Computed values

crystal; space group; functional; result
tetragonal TaSiAs; P4/nmm, #129; r²SCAN; "unit cell volume 93.36 Å³; number of atoms in the cell 6"
zinc-blende ZnS; F-43m; r²SCAN; "volume of the conventional unit cell 156.5 Å³; number of formula units Z 4"